1. Na2SO3 [#147]: HSE06+D3 magnetization M 0.00 Bohr magnetons per atom
2. Cr-Fe-Ir compound Cr2FeIr3 [#65]: DFT-r2SCAN magnetization M 0.00 Bohr magnetons per atom
3. La4GeAsN [#63]: r²SCAN+rVV10 magnetization M 0.16 Bohr magnetons per atom
4. La-Zn-Al compound La2Zn15Al2 [#166]: DFT-r2SCAN magnetization M 0.00 Bohr magnetons per atom